- I4/mmm Ba2ZrO4(110) on Pbca HfO2(010): r²SCAN+rVV10 separation work 2.09 J m⁻², shortest film–substrate distance 2.00 Å, interface dipole -1.59 eV
- I-4 Ti3Ge(101) on Pm-3m Pd3Sn(111): r²SCAN+rVV10 separation work 3.37 J m⁻², shortest film–substrate distance 2.44 Å, work function difference (Ti₃Ge minus Pd₃Sn) -0.66 eV